{"compound": "KTi4N5", "space_group": "R-3m", "method": "r²SCAN", "magnetic moment [μB per atom]": 0.00}
{"compound": "Ag3GeS4", "space_group": "I-42m", "method": "r²SCAN", "shear modulus [GPa]": 14, "Young's modulus [GPa]": 38}
{"compound": "MgF2(110) on a t-ZrO2(100) substrate", "method": "r2SCAN+rVV10", "work of separation [J/m²]": 0.80, "shortest distance across [Å]": 2.03, "interface dipole [eV]": 1.77}
{"compound": "MgGaAs", "space_group": "C2", "system": "(001) facet, 7.5 Å thin film", "method": "WC", "remark": "doubtful: it includes the strain energy of another functional's geometry", "surface energy [J/m²]": 0.40}
{"compound": "MnCo2Zn", "space_group": "P4/mmm", "method": "r²SCAN", "absorption of a small sphere in water (400 to 700 nm) [μm²/μm³]": 11, "absorption of a small sphere in water (700 to 1350 nm) [μm²/μm³]": 5.6}
{"compound": "melt-quenched amorphous Ta0.54Ti0.28Si0.18O2.27", "method": "r2SCAN+rVV10", "remark": "a learned potential made the glass", "density [g/cm³]": 5.620, "Young's modulus [GPa]": 81.600, "mean coordination of the cations": 5.121, "mean bond length [Å]": 1.882, "formation energy [eV/atom]": -3.061}
{"compound": "Ca3TaNb3N8", "space_group": "R-3m", "method": "r²SCAN", "bulk modulus [GPa]": 185}
{"compound": "Cr2RuSb6", "space_group": "I4/mmm", "method": "r2SCAN+rVV10", "formation energy [eV per atom]": 0.08}
{"compound": "Ac2NI2Cl", "space_group": "Ibam", "method": "r2SCAN+rVV10", "distance to the next valence band [eV]": 0.00}
{"compound": "Nb6InAl", "space_group": "Pm-3", "method": "r²SCAN", "bulk modulus [GPa]": 163}
{"compound": "SrMg5", "space_group": "P6/mmm", "system": "neutral interstitial H (H_i), 72-atom cell, Mg-rich growth conditions", "method": "r²SCAN", "formation energy [eV]": -0.23}
{"compound": "Ge3Si", "space_group": "Pmc21", "method": "HSE", "magnetic moment [μB per atom]": 0.00}
{"compound": "Hf3SiO8", "space_group": "P-43m", "method": "r²SCAN", "shear modulus [GPa]": 99.0, "Young's modulus [GPa]": 263, "Poisson ratio": 0.33, "density [g/cm³]": 9.20, "hydrostatic bulk modulus [GPa]": 253, "universal anisotropy index": 0.12}
{"compound": "half-Heusler NdPdBi", "system": "electron transport", "method": "r2SCAN+SOC", "remark": "The undoped crystal's own electrons and holes change the coefficient by 10 μV/K or more up to 10¹⁹ per cm³ at 300 K, up to 10²⁰ at 600 K and up to 10²⁰ at 900 K, and the second set's often at heavier doping and lower temperature too. Those values hang on the gap, and on giving electrons and holes the same relaxation time. In the DFT code and without spin-orbit coupling, HSE06 gives these bands a gap of 0.35 eV", "Seebeck coefficient at 300 K (doping 1e+18 per cm³) [μV/K]": -19, "Seebeck coefficient at 300 K (doping 1e+19 per cm³) [μV/K]": -303, "Seebeck coefficient at 300 K (doping 1e+20 per cm³) [μV/K]": -198, "Seebeck coefficient at 300 K (doping 1e+21 per cm³) [μV/K]": -49}
{"compound": "NbCoPt2", "space_group": "P4/mmm", "method": "r²SCAN", "calculated band gap [eV]": 0.00}
{"compound": "NaYTe2", "space_group": "R-3m", "method": "HSE", "calculated least direct gap [eV]": 2.98, "calculated band gap with spin-orbit coupling [eV]": 1.54}
{"compound": "WMo3S8", "space_group": "P-6m2", "system": "Mo vacancy (V_Mo), 2h site at (1/3, 2/3, 0.25), under growth conditions most favorable to the defect", "method": "r2SCAN+rVV10 with HSE06 band edges", "formation energy with Fermi level at valence band top (charge 0) [eV]": 4.42, "formation energy with Fermi level at valence band top (charge -1) [eV]": 4.88, "formation energy with Fermi level at valence band top (charge -2) [eV]": 5.42}
{"compound": "Mg3IrPd2In3", "space_group": "P-62m", "method": "r²SCAN", "volume [Å³ per atom]": 18.5}
{"compound": "CsNbF6", "space_group": "R-3", "method": "r²SCAN", "energy above hull [meV/atom]": 0.0, "cohesive energy [eV/atom]": 4.98, "density [g/cm³]": 3.89}
{"compound": "HfZrO4", "space_group": "P-1", "method": "r²SCAN", "electrons per atom (filled shells, Hf 5d)": 1.7, "band centre from the valence band top (filled shells, Hf 5d) [eV]": -3.36, "electrons per atom (filled shells, Zr 4d)": 1.7, "band centre from the valence band top (filled shells, Zr 4d) [eV]": -3.32, "electrons per atom (filled shells, O 2p)": 4.9, "band centre from the valence band top (filled shells, O 2p) [eV]": -2.34}
{"compound": "Sc7Hf2", "space_group": "P-31m", "method": "r²SCAN", "states at the Fermi level [per eV per atom]": 1.10}
{"compound": "KLaCl4", "space_group": "P4/mmm", "method": "RS-DDH", "calculated smallest direct gap [eV]": 7.190}
{"compound": "Yb2O2S", "space_group": "P-3m1", "system": "under 12 GPa pressure", "method": "r²SCAN", "volume [Å³ per atom]": 14.2}
{"compound": "CsMn(SCN)3", "space_group": "P21/c", "method": "r²SCAN", "bulk modulus [GPa]": 14}